First-principles data

According to r2SCAN+rVV10, F-43m GaAs(110) on P-4m2 Ga2AsP(100) [zincblende (110)], fit 3 has a work of separation of 1.02 J/m², a shortest distance across of 2.36 Å and an interface dipole of -0.09 eV.
At the BLYP level, HgMg2Ge [Fm-3m, no. 225] shows a bulk modulus of 47 GPa.